Q: What does r2SCAN+U give for NbO₄Ti [#2]?
A: The electron mass (at 20° from [111]) is 1.3 m_e, the electron mass (at 23° from [1−11]) is 2.4 m_e and the electron mass (at 14° from [10−1]) is 2.9 m_e.

Task: estimate the band alignment in G0W0 (on r2SCAN's bands) result for a (001)-oriented F₆Ge₁₀Se₁₇ surface [#5].
Answer: surface ionisation energy by G0W0 at the most stable face 8.40 eV and surface electron affinity by G0W0 5.68 eV

Task: estimate the r2SCAN result for Mg4TaN4 [P-1].
Answer: density 5.24 g/cm³, energy above competing phases 54 meV/atom and cohesive energy 4.86 eV/atom

Q: What does r2SCAN with spin–orbit coupling give for C₂MnSc [#194]?
A: The magnetic anisotropy constant is -1.35 MJ/m³ and the magnetic anisotropy energy is -0.36 meV per magnetic atom.

Task: estimate the r2SCAN with spin–orbit coupling result for BaFGeIn [#129] (remark: The undoped crystal's own electrons and holes change the coefficient by 10 μV/K or more up to 10²⁰ per cm³ at 300 K, up to 10²¹ at 600 K and up to 10²¹ at 900 K, and the second set's often at heavier doping and lower temperature too. Those values, of which some even have their sign reversed, hang on the overlap, and on giving electrons and holes the same relaxation time. r2SCAN can close a real gap. HSE06 gives these bands no gap).
Answer: undoped Seebeck coefficient (a, 600 K) 7 μV/K and undoped Seebeck coefficient (a, 900 K) 14 μV/K

Q: What does r2SCAN give for Pb2GeSi [R3m]?
A: The density is 6.941 g/cm³, the mean distance to the nearest neighbour is 2.645 Å, the lattice constant a is 4.383 Å, the lattice constant c is 44.45 Å and the mean distance from the Pb site to its 4 nearest neighbours is 2.822 Å.

Task: estimate the HISS result for Pt4AgTi5 [Pmmm].
Answer: volume 15.4 Å³ per atom

Task: estimate the r2SCAN result for GaMgSc₂ [#123].
Answer: bulk modulus 66 GPa

Q: What does r2SCAN give for F₂Zn [#60]?
A: The net moment is 0.00 μB per atom.

Task: estimate the r2SCAN+rVV10 result for a (100)-oriented Ge₂SbTe₄ surface [#12] (a half-occupied layer of Sb termination above 2 Te).
Answer: work function 4.52 eV

Q: What does r2SCAN+rVV10 give for Cl₅KSn₂ [#140]?
A: The hole mass (in the ab plane) is 1.5 m_e and the hole mass (along c) is 1.6 m_e.

Q: What does SevenNet-l3i5 (machine-learned potential) give for AlBNa₂O₄ [#82]?
A: The lowest optical phonon at the zone centre (negative if imaginary) is 125.7 cm⁻¹.